Calculated properties

When Ca6 Ga1 Sb2 (P-62m) is calculated with r2SCAN, the Curie point temperature is 69 K, the MFA critical temperature T_c is 82 K and the Curie-Weiss temperature θ_CW is 68 K.
We ran r2SCAN on double perovskite Sr2GdNbO6 and found that its Curie point temperature is 0.20 K, its MFA critical temperature T_c is 0.29 K, its Curie-Weiss temperature θ_CW is 0.29 K, its width of the magnon spectrum is 0.048 meV, its spin-wave exchange stiffness D is 0.086 meV Å² and its A_exch is 0.00 pJ/m.
We ran r2SCAN on O6 Sc1 Sn1 Sr2 (Fm-3m) and found that its Curie point temperature is 130 K, its MFA critical temperature T_c is 183 K, its Curie-Weiss temperature θ_CW is 183 K and its width of the magnon spectrum is 848 meV.
When Mg1 O20 P4 V4 (P1) is calculated with r²SCAN+U, the Curie point temperature is 1.6 K, the MFA critical temperature T_c is 4.0 K, the Curie-Weiss temperature θ_CW is 3.9 K and the width of the magnon spectrum is 3.3 meV.
We ran r2SCAN on Br2 Cl4 Cs2 Rh1 (I4/mmm) and found that its Curie point temperature is 79 K, its MFA critical temperature T_c is 102 K, its Curie-Weiss temperature θ_CW is 102 K and its width of the magnon spectrum is 104 meV.